Simulation summary

Q: What does hybrid DFT (HSE06) give for Al2C2Cr3Hf (space group #156)?
A: The calculated band gap is 0.00 eV.

Q: What does DFT (r2SCAN) give for HfP4Zr3 (space group #221)?
A: The volume is 18.3 Å³ per atom.

Q: What does r2SCAN+rVV10 give for Bi2NiS6Si (space group #14)?
A: The volume is 23.6 Å³ per atom.

Task: estimate the DFT (r2SCAN) result for Li2Sb(CO3)(PO4) (space group P21/m).
Answer: electron density of states mass 5.2 m_e, effective density of conduction states at 300 K 3e+20 per cm³, distance to the next conduction band 0.00 eV, hole mass 1.3 m_e, hole density of states mass 4.1 m_e and effective density of valence states at 300 K 2.1e+20 per cm³

Q: What does r2SCAN+U give for Ba3O9Ta2V (space group #164)?
A: The net moment is 0.00 μB per atom.

Q: What does r2SCAN with HSE06 band edges give for Ca-site La in CaO21P6Ta2 (space group #12) (at the defect's most favorable μ limit) (remark: further charges may be stable)?
A: The formation energy with Fermi level at valence band top (charge +1) is -3.17 eV.

Task: estimate the vdW-DF2 result for Co13Fe3 (space group Amm2).
Answer: density of states within about 0.4 eV of the Fermi level 1.269 states/eV per atom, spin polarisation near the Fermi level -33.02 % and largest spin moment on one atom 2.420 μB

Q: What does DFT (r2SCAN) give for AuB5Rh8 (space group #12)?
A: The colour CIELAB (L*) is 76, the colour CIELAB (a*) is 3, the colour CIELAB (b*) is 5 and the colour CIELAB (C*) is 6.

Q: What does r2SCAN with HSE06 band edges give for Ti vacancy in TiSnO4 (space group Cm) (site 2a at 0 0 0)?
A: The transition level above valence band (-3/-4) is 1.44 eV and the transition level below conduction band (-3/-4) is 2.23 eV.

Task: estimate the DFT (r2SCAN) result for As8Pd3Pt (space group #148).
Answer: elastic constant (C15) 0.3 GPa

Q: What does DFT-PBEsol give for FePt2 (space group #141) (alternating spin-up and spin-down (110) planes)?
A: The volume is 14.1 Å³ per atom.

Q: What does r2SCAN+U give for a (111)-oriented surface of La2NiO6Sc (space group #14) (terminated by 4 O over O)?
A: The calculated gap at face is 0.90 eV.

Task: estimate the DFT (r2SCAN) result for F migration by the vacancy mechanism in BN (space group F-43m) (zinc-blende, on N's site, paired with a vacancy of N, charge +3) (remark: The guest and the vacancy have formal charges of one sign, so they may repel, and be kept together only by the definition).
Answer: migration barrier (in all three dimensions) 6.07 eV and top of the highest hop in which the guest moves 4.36 eV

Q: What does r2SCAN+rVV10 give for AsF6KPb (space group #143)?
A: The calculated least direct gap is 5.67 eV and the calculated band gap with spin-orbit coupling is 4.57 eV.

Q: What does r2SCAN+U give for CoGeLa2O6 (space group #14)?
A: The vibrational free energy (50 K) is 59 meV/atom, the vibrational free energy (100 K) is 57 meV/atom, the vibrational free energy (200 K) is 47 meV/atom, the vibrational free energy (298 K) is 29 meV/atom, the vibrational free energy (600 K) is -65 meV/atom and the vibrational free energy (1000 K) is -245 meV/atom.

Q: What does DFT (r2SCAN) give for C3Nb5Sc (space group #12)?
A: The states at the Fermi level per eV per atom of its element (Sc 3d) is 0.41, the states at the Fermi level per eV per atom of its element (Nb 4d) is 0.54 and the states at the Fermi level per eV per atom of its element (C 2p) is 0.079.

Task: estimate the DFT (r2SCAN) result for Cu3HfTe4 (space group #215).
Answer: volume 26.6 Å³ per atom

Q: What does DFT (r2SCAN) give for CaIrAuGa2 (space group P4/nmm)?
A: The elastic constant (C11) is 133 GPa, the elastic constant (C12) is 75.1 GPa, the elastic constant (C13) is 106 GPa, the elastic constant (C33) is 138 GPa, the elastic constant (C44) is 23.9 GPa and the elastic constant (C66) is 8.8 GPa.

Q: What does hybrid DFT (HSE06) give for La4O4SSe2 (space group #38)?
A: The calculated band gap is 2.53 eV.

Task: estimate the r2SCAN+rVV10 result for Cd4KSb3 (space group #166).
Answer: sunlight absorbed by an opaque piece 58 %, daylight through a 10 nm film 30 %, width of hyperbolic range 0.00 eV and mean interband ε2 from 800 to 2500 nm 6.1

Task: estimate the r2SCAN+rVV10 result for GeRbS3Y (space group #11).
Answer: energy of formation -1.54 eV per atom

Task: estimate the r2SCAN+rVV10 and r2SCAN result for Au2BaGeS4 (space group #23).
Answer: strongest infrared line 368 cm-1, strongest infrared line's intensity 325 km/mol, total infrared intensity 1526 km/mol and highest polar longitudinal frequency 388 cm-1

Q: What does r2SCAN+rVV10 give for ErAs(100) [Fm-3m]/ZnIn2Te4(100) [I-4] (remark: this method failed a lab check: work of separation)?
A: The work of separation is 0.34 J/m².

Q: What does DFT (r2SCAN) give for CoGa4Sr (space group #51)?
A: The mean Bader basin volume (Sr) is 18.9 Å³, the mean Bader basin volume (Co) is 14.8 Å³ and the mean Bader basin volume (Ga) is 19.2 Å³.

Q: What does DFT (r2SCAN) give for Au4V (space group #139) (biaxially strained by +3% in the (001) plane, cell otherwise fixed)?
A: The mean distance to the nearest neighbour is 2.840 Å, the shortest distance from Au to its first shell of neighbours is 2.774 Å and the longest distance from Au to its first shell of neighbours is 3.023 Å.

Q: What does HLE17 give for AlBi2Ga2P (space group #119)?
A: The density of states within about 0.2 eV of the Fermi level is 0.027 states/eV per atom.

Task: estimate the optPBE-vdW result for Cd2Se3Zn (space group #24).
Answer: energy of formation -0.53 eV per atom

Task: estimate the DFT (r2SCAN) result for the (111) surface of FeCo2Si6 (space group Cmcm) (no spin).
Answer: surface energy 1.68 J/m²

Q: What does DFT (r2SCAN) give for pyrite-type cobalt phosphosulfide?
A: The bulk modulus is 159 GPa.

Q: What does DFT (r2SCAN) give for Pd5Pt2 (space group C2/m)?
A: The elastic constant (C46) is -2.2 GPa.

Task: estimate the DFT (r2SCAN) result for FeIrNi2 (space group #59).
Answer: electrons per atom (filled shells, Fe 3d) 6.6, band centre from the Fermi level (filled shells, Fe 3d) -3.30 eV, electrons per atom (filled shells, Ni 3d) 8.8, band centre from the Fermi level (filled shells, Ni 3d) -2.28 eV, electrons per atom (filled shells, Ir 5d) 8.1 and band centre from the Fermi level (filled shells, Ir 5d) -3.28 eV

Q: What does DFT (r2SCAN) give for Hf2N6TaZr3 (space group #12)?
A: The energy of formation is -1.77 eV per atom.